{"formula": "CsSbSe2", "sg": "P21/c", "xc": "r2SCAN+rVV10", "total magnetic moment per atom [μ_B/atom]": 0.0}
{"formula": "NaCl-type NpSb", "xc": "r2SCAN", "total magnetic moment per atom [μ_B/atom]": 2.0}